Simulation summary

Calculations on Dion–Jacobson layered perovskite CsBiNb₂O₇ with r²SCAN (remark: signs depend on the cell's orientation) yield a second-harmonic coefficient (d33) of -8.65 pm/V, a second-harmonic coefficient (d32) of -1.60 pm/V and a second-harmonic coefficient (d31) of 0.07 pm/V.
Calculations on Nd₅Co₂₁B₄ (space group P6/mmm) with r²SCAN yield a formation energy of -0.10 eV/atom.
Calculations on HgCdTe₂ (space group P-4m2) with r²SCAN yield a mean electronic permittivity of 10.70, a mean static permittivity of 16.6, a mean polar phonon of 13 meV and a mean phonon of 12 meV.
Calculations on TiW (space group P21/m) with r²SCAN yield a net magnetic moment of 0.00 μB/atom.
Calculations on Zr₂Co₂In (space group P4/mbm) with r²SCAN yield a nearest neighbours (Co–Co) of 2.40 Å, a nearest neighbours (Zr–Co) of 2.71 Å and a nearest neighbours (Co–In) of 2.89 Å.
Calculations on As_S in HfP₂S₆ (space group Fdd2) (at (0.01, 0.23, 0.17) on the 16b Wyckoff position) with HSE yield a transition level above valence band (+2/+1) of 0.39 eV, a transition level below conduction band (+2/+1) of 2.86 eV, a transition level above valence band (+1/0) of 0.94 eV, a transition level below conduction band (+1/0) of 2.30 eV, a transition level above valence band (0/-1) of 1.83 eV and a transition level below conduction band (0/-1) of 1.42 eV.
Calculations on V_Ba⁰ in BaPd₂Zn₂ (space group Fddd) with r²SCAN yield a change of the net moment by a vacancy of 0.00 μB.
With r²SCAN, we obtain for Zr₃Au₄Al₂ (space group C2/m) a formation energy of -0.65 eV/atom.
With HSE, we obtain for Pb3(PO4)2 (space group C2/c) a calculated band gap of 4.64 eV.
With r²SCAN, we obtain for Y2Si9B36C (space group Cm) an electron mass (at 23° from the normal to the ab plane) of 0.49 m_e, an electron mass (along b) of 0.54 m_e and an electron mass (at 5° from [10−1]) of 0.75 m_e.
Calculations on Sr₃Fe₂VO₉ (space group P-3m1) with r2SCAN+U yield a formation energy of -2.52 eV/atom.
Calculations on As vacancy in BeZnSn2As4 (space group I-4) with r2SCAN with HSE06 band edges yield a zero phonon line (electron capture at charge 0) of 0.61 eV, a relaxation energy (electron capture at charge 0) of 0.16 eV, a mean phonon energy (electron capture at charge 0) of 20 meV, a lower bound on the Huang Rhys factor (electron capture at charge 0) of 7.9, a classical barrier to nonradiative capture (electron capture at charge 0) of 0.31 eV and an emission peak if radiative (electron capture at charge 0) of 0.45 eV.